Task: estimate the DFT-r2SCAN result for Li2MnTeSe in I212121.
Answer: calculated density 3.89 g/cm³, energy above the lowest-energy combination of other phases 46 meV atom⁻¹ and cohesive energy of the solid 3.28 eV atom⁻¹